DFT results

| Formula | Space group | Theory | Remark | Result | measured |
|---|---|---|---|---|---|
| amorphous germanium-antimony-sulfur (22 at.% Ge, 36 at.% Sb and 42 at.% S) | - | r2SCAN+rVV10 | a learned potential made the glass | mass density (ρ) 4.41 g/cm^3 | - |
| MoNb2K2Si6N12 | P-62m | DFT (r2SCAN) | - | calculated density 4.36 g/cm^3; decomposition energy ΔE_d (compound minus competing phases) 76 meV atom⁻¹; E_coh 5.69 eV per atom | - |
| Mg2CaSb2 | P-3m1 | r2SCAN+rVV10 | - | calculated density 3.93 g/cm^3; decomposition energy ΔE_d (compound minus competing phases) -103 meV atom⁻¹; E_coh 3.16 eV per atom | density = 3.95 g/cm³ (Al2CaSi2 type, direct density measurement) |
| amorphous germanium-tellurium-sulfur (35 at.% Ge, 52 at.% Te and 13 at.% S) | - | r2SCAN+rVV10 | a learned potential made the glass | mass density (ρ) 5.002 g/cm^3; E-modulus 21.916 GPa; average CN 2.680; average nearest-neighbor bond length 2.572 Å; per-atom formation energy -0.010 eV per atom | - |
| InMgF3 | Pm-3m | r2SCAN+rVV10 | - | calculated density 4.92 g/cm^3; decomposition energy ΔE_d (compound minus competing phases) 92 meV atom⁻¹; E_coh 4.40 eV per atom | - |
| SnMnZr | Pnma | DFT (r2SCAN) | - | calculated density 7.28 g/cm^3; E_coh 4.47 eV per atom; DOS at the Fermi level 0.251 per eV per atom | - |
| Bi9Se4S2 | P-1 | DFT (r2SCAN) | - | calculated density 8.001 g/cm^3; avg. NN distance r_NN 2.803 Å; cell length a 7.155 Å; b 7.377 Å; c-axis lattice parameter 10.28 Å; average Bi-site bond length (first coordination sphere) 2.995 Å | - |
| Mo2Te3Se | P-6m2 | r2SCAN+rVV10 | - | calculated density 7.44 g/cm^3; decomposition energy ΔE_d (compound minus competing phases) 23 meV atom⁻¹; E_coh 4.10 eV per atom | - |
| RhRuMnSb | F-43m | DFT (r2SCAN) | - | calculated density 10.4 g/cm^3 | - |
| Tl6TeO6 | R-3 | r2SCAN+U | - | calculated density 9.51 g/cm^3; decomposition energy ΔE_d (compound minus competing phases) -40 meV atom⁻¹ | - |
| LaSr2AgSe4 | P2/m | DFT (r2SCAN) | - | calculated density 5.309 g/cm^3; avg. NN distance r_NN 3.035 Å; cell length a 7.425 Å; b 4.384 Å; c-axis lattice parameter 7.535 Å; interaxial angle β in the conventional cell 109.8 deg | - |
| DyInI3Br | P21/c | r2SCAN+rVV10 | - | calculated density 5.02 g/cm^3; decomposition energy ΔE_d (compound minus competing phases) 32 meV atom⁻¹ | - |
| amorphous Si27.9Y12.5O29.8N29.8 | - | r2SCAN+rVV10 | a learned potential made the glass | mass density (ρ) 3.680 g/cm^3; E-modulus 136 GPa; mean cation coordination number 4.80; average nearest-neighbor bond length 1.992 Å; per-atom formation energy -2.26 eV per atom | - |
| amorphous Si52Al48 oxide | - | r2SCAN+rVV10 | a learned potential made the glass | mass density (ρ) 2.58 g/cm^3 | - |
| Zr2PtCuAl4 | Amm2 | DFT (r2SCAN) | - | calculated density 6.840 g/cm^3; avg. NN distance r_NN 2.580 Å; cell length a 6.535 Å; b 4.138 Å; c-axis lattice parameter 9.857 Å; mean Zr-site bond distance (CN = 13) 3.035 Å | - |
| Ir4CoMn3 | P63/mmc | DFT (r2SCAN) | - | calculated density 15.11 g/cm^3; decomposition energy ΔE_d (compound minus competing phases) 99 meV atom⁻¹; E_coh 5.62 eV per atom; DOS at the Fermi level 0.65 per eV per atom | - |